With LDA, we obtain for Cu₃Ir₂Pt [P6̄m2] a volume of the conventional unit cell (6 atoms) of 77.20 Å³.
With Stillinger-Weber (force field), we obtain for Hg₄CdSSe₄ [Imm2] a volume of the conventional unit cell of 548.4 Å³, a number of formula units Z of 2 and a volume per atom of 27.42 Å³.
With MACE-MPA-0 (machine-learned potential), we obtain for BiAcK₂Te₄ [P2/m] a volume of the conventional unit cell of 318.6 Å³ and a number of atoms in the cell of 8.
With HSE, we obtain for AcKCl₄ [Fd3̄m] a volume of the conventional unit cell of 3041 Å³ and a number of formula units Z of 16.
With LDA, we obtain for Al₄Ga₂CuY [P4/mmm] a volume of the conventional unit cell (Z = 1) of 136.9 Å³ and a volume per atom of 17.11 Å³.
With CHGNet 0.3.0 (machine-learned potential), we obtain for 4H-Si [P63/mmc] a volume of the conventional unit cell of 162.7 Å³, a number of atoms in the cell of 8 and a volume per atom of 20.34 Å³.
Calculations on CdHgCl₂ [R3̄m] with r2SCAN+rVV10 yield a volume of the conventional unit cell (hexagonal axes) of 332.2 Å³ and a number of formula units Z of 3.
With N12, we obtain for Lu₄CS₃ [I4/mmm] a volume of the conventional unit cell (16 atoms) of 287.0 Å³ and a volume per atom of 17.94 Å³.
Calculations on Rh₃TmSi₂ [Imma] with r²SCAN yield a volume of the conventional unit cell of 372.2 Å³, a number of atoms in the cell of 24 and a volume per atom of 15.51 Å³.
With r²SCAN, we obtain for inverse spinel nickel manganite [Imma] a volume of the conventional unit cell (28 atoms) of 291.2 Å³.
With MACE-MPA-0 (machine-learned potential), we obtain for Rh₂Sr₃O₇ [I4/mmm] a volume of the conventional unit cell of 326.5 Å³, a number of atoms in the cell of 24 and a volume per atom of 13.60 Å³.
With HSE, we obtain for CuRuY [Imma] a volume of the conventional unit cell of 205.1 Å³ and a number of atoms in the cell of 12.
With PET-OMat-S (machine-learned potential), we obtain for AlGa₃Sb₄ [R3m] a volume of the conventional unit cell (hexagonal axes, 24 atoms) of 721.6 Å³.
Calculations on InGa2PSb2 [Cm] with r²SCAN yield a volume of the conventional unit cell of 331.6 Å³, a number of formula units Z of 2 and a volume per atom of 27.64 Å³.
Calculations on Sn₃SiO₈ [C2/m] with r²SCAN yield a volume of the conventional unit cell of 262.4 Å³ and a number of atoms in the cell of 24.
Calculations on HfCuCd [P4/nmm] with HSE yield a volume of the conventional unit cell (6 atoms) of 113.2 Å³.
Calculations on Zr₂AsPo₂ [R3̄m] with r2SCAN+rVV10 yield a volume of the conventional unit cell (hexagonal axes, 15 atoms) of 410.6 Å³ and a volume per atom of 27.37 Å³.
Calculations on BiBaCs [P4/nmm] with r2SCAN+rVV10 yield a volume of the conventional unit cell of 322.6 Å³, a number of formula units Z of 2 and a volume per atom of 53.77 Å³.
Calculations on LISe [R3̄m] with CAM-B3LYP yield a volume of the conventional unit cell (hexagonal axes) of 259.2 Å³, a number of formula units Z of 3 and a volume per atom of 21.60 Å³.
With r²SCAN, we obtain for Co2GeO6 [P42/mnm] a volume of the conventional unit cell of 158.8 Å³ and a number of formula units Z of 2.
Calculations on Ba₂Ge₄Te₃Se₇ [Ima2] with r2SCAN+rVV10 yield a volume of the conventional unit cell (64 atoms) of 1995 Å³.
With PET-OMat-S (machine-learned potential), we obtain for Al₄NiIr₂Ru [Pmmm] a volume of the conventional unit cell of 106.0 Å³, a number of atoms in the cell of 8 and a volume per atom of 13.25 Å³.
Calculations on Al₅FeTi₄ [P4/mmm] with GGA-PBEsol yield a volume of the conventional unit cell (Z = 1) of 149.3 Å³.
Calculations on MgNbIrNi [F-43m] with LDA yield a volume of the conventional unit cell (Z = 4) of 230.6 Å³ and a volume per atom of 14.41 Å³.